First-principles data

- K2MgSiTe4 (space group I-42m): r²SCAN+rVV10 mean electron effective mass 0.40 m_e